r²SCAN run on trigonal Fe2WO6 [P-31m] finished: largest atomic moment = 3.85 μB, magnetisation = 0.00 T, lead of parallel spins over the best other order = -55 meV per magnetic atom